AlGaBN3 [Pm]; r²SCAN; volume of the conventional unit cell 109.1 Å³; number of atoms in the cell 12; volume per atom 9.088 Å³
TiVS3Se [P3m1]; DFT-LDA (remark: doubtful); cell volume 104.3 Å³; number of formula units Z 1
Ga5AlSb6 [Pmm2]; r²SCAN; unit cell volume (12 atoms) 347.3 Å³
ScGaN2 [Cm]; HSE; volume of the conventional unit cell (16 atoms) 199.5 Å³
Sr2IrH5 [I4mm]; r²SCAN; unit-cell volume (16 atoms) 222.1 Å³
BaLaCl5 [C2/c]; HSE; unit cell volume 782.3 Å³; number of formula units Z 4; volume per atom 27.94 Å³
chromium aluminum carbide [R3m]; GGA-PBEsol; unit cell volume (hexagonal axes) 129.6 Å³; number of atoms in the cell 12
Ti3Nb3Sn2 [R32]; r²SCAN; unit cell volume (hexagonal axes) 439.0 Å³; number of atoms in the cell 24
GaYP2 [P3m1]; PET-MAD-S 1.6+D3(BJ) (machine-learned potential); unit-cell volume 101.3 Å³; number of formula units Z 1
hafnium orthosilicate [P-4m2]; MACE-MPA-0 (machine-learned potential) (remark: doubtful: it relaxed to a cell whose proportions differ from the given one's by over 8%); conventional cell volume 64.11 Å³; number of atoms in the cell 6; volume per atom 10.69 Å³
fcc iridium; GGA-PBE; volume of the conventional unit cell (4 atoms) 57.78 Å³
K3NaHf2Se6 [C2/m]; r2SCAN+rVV10; unit cell volume 635.0 Å³; number of formula units Z 2; volume per atom 26.46 Å³
InGa3Al2Sb6 [P3m1]; DFT-LDA; volume of the conventional unit cell (12 atoms) 347.6 Å³
Cs2CoRhS4 [Imm2]; HSE; unit cell volume (16 atoms) 491.9 Å³
NpB6O12 [R-3]; r²SCAN; cell volume (hexagonal axes, 57 atoms) 645.2 Å³
TaPtSi [F-43m]; r²SCAN; volume of the conventional unit cell 213.2 Å³; number of formula units Z 4
C40 titanium disilicide; GGA-PBEsol; unit cell volume 124.3 Å³; number of atoms in the cell 9
Ag3Te2 [P-3m1]; PET-OMAD-S (machine-learned potential); cell volume V 118.1 Å³; number of formula units Z 1
TiBi2AlO6 [R3]; r²SCAN; unit cell volume (hexagonal axes) 355.7 Å³; number of atoms in the cell 30; volume per atom 11.86 Å³
alpha-sodium trioxovanadate(V); GGA-PBEsol; unit cell volume (40 atoms) 565.9 Å³
Co5Ag2Cu [P3m1]; EAM (force field); unit cell volume 103.4 Å³; number of atoms in the cell 8
Si3As4 [P63/m]; GGA-PBE; unit cell volume 357.9 Å³; number of formula units Z 2
W4Pt4AgAu3 [I4mm]; r²SCAN; unit cell volume (24 atoms) 388.4 Å³
Cd2Cu [P4/mmm]; r2SCAN+SOC; unit cell volume (6 atoms) 104.7 Å³; volume per atom 17.45 Å³
AgAlI4 [Cmcm]; r2SCAN+rVV10; unit-cell volume (Z = 4) 869.5 Å³; volume per atom 36.23 Å³
NaPbClF2 [Cmcm]; r²SCAN; unit cell volume (Z = 4) 379.0 Å³; volume per atom 18.95 Å³
NiInAtO6 [P42nm]; r2SCAN+U; cell volume V (Z = 2) 220.1 Å³
Ge2SbGaTe5 [P3m1]; rVV10; cell volume V 546.8 Å³; number of atoms in the cell 18
Na3Cu3P2Se4S4 [P1]; GGA-PBEsol; volume of the unit cell (16 atoms) 345.0 Å³
PtHg4 [Im-3m]; GGA-PBEsol; unit cell volume 243.6 Å³; number of formula units Z 2
MgGaAsO [Pca21]; MACE-MPA-0 (machine-learned potential); unit cell volume 278.4 Å³; number of formula units Z 4; volume per atom 17.40 Å³
Ba2RhTaO6 [P63/mmc]; r²SCAN; volume of the conventional unit cell (40 atoms) 550.4 Å³